Formula	Space group	Theory	Result
SrNi₆Ga₄	P-6m2	r2SCAN meta-GGA	EFG tensor eigenvalue Vzz for Sr -1.76 ×10²¹ V/m²; quadrupole asymmetry parameter for strontium 0.00; magnitude of the Sr quadrupole coupling constant 13.0 MHz; maximum strontium nuclear quadrupole resonance (NQR) frequency 2.16 MHz
La₈RuIr₂Pt	P2/m	r2SCAN meta-GGA	EFG tensor eigenvalue Vzz for Ru -6.91 ×10²¹ V/m²; quadrupole asymmetry parameter for ruthenium 0.41; magnitude of the Ru quadrupole coupling constant 76.8 MHz; maximum ruthenium nuclear quadrupole resonance (NQR) frequency 22.4 MHz
C₁₀H₁₂Br₈MnN₆	P-1	r²SCAN+rVV10	EFG tensor eigenvalue Vzz for Mn -0.91 ×10²¹ V/m²; quadrupole asymmetry parameter for manganese 0.82; magnitude of the Mn quadrupole coupling constant 7.29 MHz; maximum manganese nuclear quadrupole resonance (NQR) frequency 1.99 MHz
Tl2PbZrTe4	C2/c	r²SCAN+rVV10	EFG tensor eigenvalue Vzz for Tl -3.14 ×10²¹ V/m²; quadrupole asymmetry parameter for thallium 0.76; EFG tensor eigenvalue Vzz for Pb -5.05 ×10²¹ V/m²; quadrupole asymmetry parameter for lead 0.24; EFG tensor eigenvalue Vzz for Zr -0.84 ×10²¹ V/m²; quadrupole asymmetry parameter for zirconium 0.99
Mg₂RhIn	P4/mmm	r2SCAN meta-GGA	EFG tensor eigenvalue Vzz for In 1.41 ×10²¹ V/m²; quadrupole asymmetry parameter for indium 0.00; magnitude of the In quadrupole coupling constant 26.2 MHz; maximum indium nuclear quadrupole resonance (NQR) frequency 4.37 MHz
SrCuAuSi₂	I-4m2	r2SCAN meta-GGA	EFG tensor eigenvalue Vzz for Sr 0.49 ×10²¹ V/m²; quadrupole asymmetry parameter for strontium 0.00; magnitude of the Sr quadrupole coupling constant 3.58 MHz; maximum strontium nuclear quadrupole resonance (NQR) frequency 0.597 MHz; EFG tensor eigenvalue Vzz for Cu -0.51 ×10²¹ V/m²; quadrupole asymmetry parameter for copper 0.00
K2Y2HfTe6	C2/m	r²SCAN+rVV10	EFG tensor eigenvalue Vzz for K -0.90 ×10²¹ V/m²; quadrupole asymmetry parameter for potassium 0.21; magnitude of the K quadrupole coupling constant 1.32 MHz; maximum potassium nuclear quadrupole resonance (NQR) frequency 0.663 MHz; EFG tensor eigenvalue Vzz for Y -0.63 ×10²¹ V/m²; quadrupole asymmetry parameter for yttrium 0.66
LiOsO3	R-3c	r2SCAN meta-GGA	EFG tensor eigenvalue Vzz for Li 0.25 ×10²¹ V/m²; quadrupole asymmetry parameter for lithium 0.00; magnitude of the Li quadrupole coupling constant 0.239 MHz; maximum lithium nuclear quadrupole resonance (NQR) frequency 0.120 MHz; EFG tensor eigenvalue Vzz for O 8.55 ×10²¹ V/m²; quadrupole asymmetry parameter for oxygen 0.24